Q: What does r2SCAN+rVV10 with HSE06 band edges give for the Pnnm PtO2(110)/P42/mnm MgF2(110) heterojunction?
A: The barrier height for holes going from the film to the substrate is 3.38 eV and the barrier height for electrons going from the substrate to the film is -4.14 eV.